First-principles data

| Crystal | Space group | Method | Result |
|---|---|---|---|
| Mg₃Pd₄Al | I4/mmm, #139 | DFT (r2SCAN) | cell volume V 244.1 Å³; number of atoms in the cell 16 |
| LiRhAl₂ | Fm3̄m, #225 | DFT (r2SCAN) | unit cell volume (Z = 4) 215.2 Å³; volume per atom 13.45 Å³ |
| CuNbCl₆ | Cm, #8 | r2SCAN+D4 | cell volume V 391.0 Å³; number of formula units Z 2; volume per atom 24.44 Å³ |
| Y2CoRu2 | Immm | MACE-MPA-0 (machine-learned potential) | unit cell volume 197.5 Å³; number of atoms in the cell 10 |
| Ca₂Pd₂Sb | C2/c, #15 | DFT (r2SCAN) | unit cell volume 450.0 Å³; number of formula units Z 4 |
| WO3(N2O4) | Imm2 | r2SCAN+rVV10 | cell volume V (20 atoms) 280.4 Å³ |
| Sr2SnSe4 | Ama2 | r2SCAN+rVV10 | volume of the conventional unit cell 876.7 Å³; number of atoms in the cell 28 |
| Mg₂ScSbO₆ | R3, #146 | DFT (r2SCAN) | conventional cell volume (hexagonal axes) 329.4 Å³; number of atoms in the cell 30 |
| EuZn₂Sn₂ | P4/nmm, #129 | DFT (r2SCAN) | cell volume V 236.7 Å³; number of atoms in the cell 10; volume per atom 23.67 Å³ |
| CaGeBr₄ | C2/m, #12 | r2SCAN+rVV10 | volume of the conventional unit cell (12 atoms) 367.6 Å³ |
| NbOClBr2 | C2 | optB88-vdW | unit cell volume (20 atoms) 482.2 Å³ |
| FeBiSbF₈ | Cm, #8 | hybrid DFT (HSE06) | cell volume V 332.3 Å³; number of formula units Z 2 |
| matlockite-type SrFCl | - | MACE-MPA-0 (machine-learned potential) | unit cell volume (6 atoms) 122.5 Å³ |
| Sc₂Zr₃S₉ | C2/m, #12 | DFT (r2SCAN) | unit-cell volume 1293 Å³; number of formula units Z 4 |
| yttrium orthoaluminate | R3m, #160 | DFT (PBE) | volume of the unit cell (hexagonal axes, 15 atoms) 157.3 Å³; volume per atom 10.48 Å³ |
| potassium magnesium trifluoride fluoroperovskite | - | DFT (PBE) | unit cell volume 66.45 Å³; number of formula units Z 1 |